Computed values

CdHg₂Zn₅S₈ (space group Pm, monoclinic)
functional: Stillinger-Weber (force field)
volume of the unit cell: 346.9 Å³
number of formula units Z: 1